Calculated properties

HSE06 gives a neutral Se vacancy defect (site 6 of 6) in a sheet of Pt$_2$SSe$_3$ (supercell of 36 atoms) a height between the outermost atoms of 2.861 Å, a mean outward shift of the defect site's first shell of neighbours of -0.030 Å and a largest shift of a host atom of 0.101 Å.